DFT results

Formula, Space group, Theory, Result
telluronevskite (Bi3TeSe2), -, r2SCAN+rVV10, absorptive part of the interband relative permittivity at 3 eV 26; absorptive part of the interband relative permittivity at 5 eV 3.3
Au2IrSc, No. 123, r2SCAN, absorptive part of the interband relative permittivity at 0.5 eV 4.6; absorptive part of the interband relative permittivity at 0.75 eV 7.1; absorptive part of the interband relative permittivity at 1 eV 17; absorptive part of the interband relative permittivity at 1.25 eV 26; absorptive part of the interband relative permittivity at 1.5 eV 38; absorptive part of the interband relative permittivity at 2 eV 46
Al5PdRh4, No. 123, r2SCAN, absorptive part of the interband relative permittivity at 3 eV 8.8; absorptive part of the interband relative permittivity at 5 eV 5.3
YNiCu2Zn, Imm2, r2SCAN, absorptive part of the interband relative permittivity at 0.5 eV 89; absorptive part of the interband relative permittivity at 0.75 eV 78; absorptive part of the interband relative permittivity at 1 eV 31; absorptive part of the interband relative permittivity at 1.25 eV 21; absorptive part of the interband relative permittivity at 1.5 eV 19; absorptive part of the interband relative permittivity at 2 eV 15
Ir4SnSi3, Pm, r2SCAN, absorptive part of the interband relative permittivity at 3 eV 16; absorptive part of the interband relative permittivity at 5 eV 11
SnY4Sb2Se, No. 10, r2SCAN+rVV10, absorptive part of the interband relative permittivity at 0.5 eV 23; absorptive part of the interband relative permittivity at 0.75 eV 18; absorptive part of the interband relative permittivity at 1 eV 14; absorptive part of the interband relative permittivity at 1.25 eV 12; absorptive part of the interband relative permittivity at 1.5 eV 11; absorptive part of the interband relative permittivity at 2 eV 11
CuPtBa2, No. 11, r2SCAN, absorptive part of the interband relative permittivity at 3 eV 9.6; absorptive part of the interband relative permittivity at 5 eV 4.2
PdSr2O4, No. 139, r2SCAN, absorptive part of the interband relative permittivity at 3 eV 2.3; absorptive part of the interband relative permittivity at 5 eV 5.1
CaRu2Si2, I4/mmm, r2SCAN, absorptive part of the interband relative permittivity at 3 eV 9.7; absorptive part of the interband relative permittivity at 5 eV 8.6
GaCuPt6, No. 225, r2SCAN, absorptive part of the interband relative permittivity at 0.5 eV 64; absorptive part of the interband relative permittivity at 0.75 eV 98; absorptive part of the interband relative permittivity at 1 eV 78; absorptive part of the interband relative permittivity at 1.25 eV 46; absorptive part of the interband relative permittivity at 1.5 eV 30; absorptive part of the interband relative permittivity at 2 eV 27
Cr4W2V3, No. 164, r2SCAN, absorptive part of the interband relative permittivity at 0.5 eV 66; absorptive part of the interband relative permittivity at 0.75 eV 53; absorptive part of the interband relative permittivity at 1 eV 39; absorptive part of the interband relative permittivity at 1.25 eV 37; absorptive part of the interband relative permittivity at 1.5 eV 35; absorptive part of the interband relative permittivity at 2 eV 28
Ga2Zr5Se2, No. 64, r2SCAN, absorptive part of the interband relative permittivity at 3 eV 12; absorptive part of the interband relative permittivity at 5 eV 9.3
Au3Zr2, No. 129, r2SCAN, absorptive part of the interband relative permittivity at 3 eV 15; absorptive part of the interband relative permittivity at 5 eV 12
ScHf3, Pmm2, r2SCAN, absorptive part of the interband relative permittivity at 0.5 eV 42; absorptive part of the interband relative permittivity at 0.75 eV 37; absorptive part of the interband relative permittivity at 1 eV 37; absorptive part of the interband relative permittivity at 1.25 eV 27; absorptive part of the interband relative permittivity at 1.5 eV 22; absorptive part of the interband relative permittivity at 2 eV 20
AgTaZr, No. 129, r2SCAN, absorptive part of the interband relative permittivity at 0.5 eV 42; absorptive part of the interband relative permittivity at 0.75 eV 32; absorptive part of the interband relative permittivity at 1 eV 24; absorptive part of the interband relative permittivity at 1.25 eV 23; absorptive part of the interband relative permittivity at 1.5 eV 24; absorptive part of the interband relative permittivity at 2 eV 23
PtPdMgY, No. 216, r2SCAN, absorptive part of the interband relative permittivity at 0.5 eV 84; absorptive part of the interband relative permittivity at 0.75 eV 60; absorptive part of the interband relative permittivity at 1 eV 24; absorptive part of the interband relative permittivity at 1.25 eV 13; absorptive part of the interband relative permittivity at 1.5 eV 7.5; absorptive part of the interband relative permittivity at 2 eV 8.4
Hf5Ge2Si2, No. 64, r2SCAN, absorptive part of the interband relative permittivity at 0.5 eV 63; absorptive part of the interband relative permittivity at 0.75 eV 28; absorptive part of the interband relative permittivity at 1 eV 26; absorptive part of the interband relative permittivity at 1.25 eV 25; absorptive part of the interband relative permittivity at 1.5 eV 25; absorptive part of the interband relative permittivity at 2 eV 16
Al8MoSc3, No. 160, r2SCAN, absorptive part of the interband relative permittivity at 0.5 eV 63; absorptive part of the interband relative permittivity at 0.75 eV 48; absorptive part of the interband relative permittivity at 1 eV 40; absorptive part of the interband relative permittivity at 1.25 eV 38; absorptive part of the interband relative permittivity at 1.5 eV 33; absorptive part of the interband relative permittivity at 2 eV 28
ZnRh2Fe, No. 123, r2SCAN, absorptive part of the interband relative permittivity at 0.5 eV 11; absorptive part of the interband relative permittivity at 0.75 eV 10; absorptive part of the interband relative permittivity at 1 eV 20; absorptive part of the interband relative permittivity at 1.25 eV 26; absorptive part of the interband relative permittivity at 1.5 eV 30; absorptive part of the interband relative permittivity at 2 eV 26
Rh2ZnAl, Fm-3m, r2SCAN, absorptive part of the interband relative permittivity at 0.5 eV 12; absorptive part of the interband relative permittivity at 0.75 eV 13; absorptive part of the interband relative permittivity at 1 eV 15; absorptive part of the interband relative permittivity at 1.25 eV 14; absorptive part of the interband relative permittivity at 1.5 eV 15; absorptive part of the interband relative permittivity at 2 eV 15
In2Ag4MgSr, No. 166, r2SCAN, absorptive part of the interband relative permittivity at 3 eV 7.3; absorptive part of the interband relative permittivity at 5 eV 2.8
Au5RhSc6, No. 65, r2SCAN, absorptive part of the interband relative permittivity at 0.5 eV 65; absorptive part of the interband relative permittivity at 0.75 eV 25; absorptive part of the interband relative permittivity at 1 eV 14; absorptive part of the interband relative permittivity at 1.25 eV 8.2; absorptive part of the interband relative permittivity at 1.5 eV 6.4; absorptive part of the interband relative permittivity at 2 eV 5.2
Al2Pt2Ni2MnTi, No. 115, r2SCAN, absorptive part of the interband relative permittivity at 0.5 eV 40; absorptive part of the interband relative permittivity at 0.75 eV 26; absorptive part of the interband relative permittivity at 1 eV 17; absorptive part of the interband relative permittivity at 1.25 eV 16; absorptive part of the interband relative permittivity at 1.5 eV 19; absorptive part of the interband relative permittivity at 2 eV 19
Sn4Zr6Y, No. 166, r2SCAN, absorptive part of the interband relative permittivity at 3 eV 13; absorptive part of the interband relative permittivity at 5 eV 11